First-principles data

Q: What does HSE12 give for Fe$_{4}$Pt$_{4}$Ni in I4/mmm (P = 8 GPa)?
A: The N(E) within ~0.2 eV of E$_{F}$ is 0.312 states/eV per atom, the spin polarization around the Fermi energy is -41.12 % and the largest local magnetic moment (spin contribution) is 3.463 Bohr magnetons.

Task: estimate the HSE06 hybrid DFT result for ordered W$_{0.5}$Mo$_{2.5}$Al in P$\bar{4}$m2.
Answer: N(E) within ~0.2 eV of E$_{F}$ 0.370 states/eV per atom

Task: estimate the HSE06 hybrid DFT result for Y$_{2}$Si$_{3}$Al$_{3}$ in Pmmm (same cell size and shape as Y$_{2}$Ga$_{3}$Al$_{3}$) (remark: doubtful: the k-mesh, or the interpolation on it, may be too coarse).
Answer: N(E) within ~0.2 eV of E$_{F}$ 0.444 states/eV per atom

Q: What does vdW-DF-cx give for TiHf$_{2}$Ga in P4/mmm (same cell size and shape as TiNb$_{2}$Ga)?
A: The N(E) within ~0.2 eV of E$_{F}$ is 1.056 states/eV per atom.